Calculated properties

With vdW-DF-cx, we obtain for elpasolite F$_{6}$NaRb$_{2}$Y a unit cell volume of 713.1 Å³, a number of formula units Z of 4 and a volume per atom of 17.83 Å³.
With PBEsol, we obtain for trigonal Hg$_{5}$S$_{2}$Te$_{4}$Zn [No. 156] a unit cell volume of 363.6 Å³ and a number of atoms in the cell of 12.
With rVV10, we obtain for cubic indium monotelluride (InTe) [No. 225] a unit cell volume of 251.8 Å³ and a number of formula units Z of 4.
Calculations on monoclinic CsK$_{4}$S$_{4}$Tl$_{3}$ [No. 6] with r2SCAN yield a unit cell volume of 377.6 Å³, a number of atoms in the cell of 12 and a volume per atom of 31.46 Å³.